Computed values

Zr2Ni4Zn3 (C2/m)
functional: DFT-r2SCAN
cell volume (Z = 2): 248.0 Å³

TiNi2Al3 (P4/mmm)
functional: MS-PBEl
volume of the unit cell: 79.94 Å³
number of formula units Z: 1
volume per atom: 13.32 Å³

YClIBr (C2)
functional: PET-OMat-S+D3(BJ) (machine-learned potential)
unit-cell volume: 585.3 Å³
number of formula units Z: 4
volume per atom: 36.58 Å³

Pd3AgCuIn (P3m1, No. 156)
functional: DFT-PBE
conventional cell volume: 95.99 Å³
number of formula units Z: 1

RuCo2PdSi8 (P4/mmm, No. 123)
functional: SevenNet-l3i5 (machine-learned potential)
remark: doubtful: it relaxed to a cell whose proportions differ from the given one's by over 8%
conventional cell volume: 168.7 Å³
number of atoms in the cell: 12
volume per atom: 14.06 Å³

AuAl (P-6m2, No. 187)
functional: mBEEF
conventional cell volume (2 atoms): 36.26 Å³
volume per atom: 18.13 Å³

InGa2Sb3 (C2/m, No. 12)
functional: r2SCAN+D4
unit cell volume (Z = 4): 738.1 Å³

Ru3Co5Si8 (Cm)
functional: MACE-MPA-0 (machine-learned potential)
volume of the conventional unit cell (32 atoms): 399.8 Å³